* monoclinic TlFe$_{2}$S$_{3}$ (space group P2$_{1}$/m, monoclinic): r2SCAN occupation n_6s per Tl atom 2.0, VBM-referenced center of mass of the occupied Tl 6s partial DOS -4.55 eV, occupation n_6p per Tl atom 0.8, occupation n_3d per Fe atom 6.4, VBM-referenced center of mass of the occupied Fe 3d partial DOS -3.20 eV, occupation n_3p per S atom 4.7
* monoclinic SrTaO$_{2}$N (strontium tantalum oxynitride) (space group Cc, monoclinic): r2SCAN occupation n_5d per Ta atom 2.5, VBM-referenced center of mass of the occupied Ta 5d partial DOS -4.27 eV, occupation n_2p per O atom 5.1, VBM-referenced center of mass of the occupied O 2p partial DOS -3.69 eV, occupation n_2p per N atom 4.3, VBM-referenced center of mass of the occupied N 2p partial DOS -2.35 eV